DFT results

| Formula | Space group | Theory | Energy above hull [meV/atom] | Cohesive energy [eV/atom] | Density [g/cm³] |
|---|---|---|---|---|---|
| C9H8Cl2O | P2_1/c | r2SCAN+rVV10 | 204 | 4.84 | 1.53 |